First-principles data

1. ZnMnSiO4 (space group Cmcm): r2SCAN + spin-orbit coupling MAE per unit volume 0.058 MJ/m³, MCA energy 0.028 meV per magnetic atom
2. CuRu3O12 (space group R3c): r2SCAN averaged Cu self-IFC 111 N/m, averaged Ru self-IFC 1020 N/m, averaged O self-IFC 258 N/m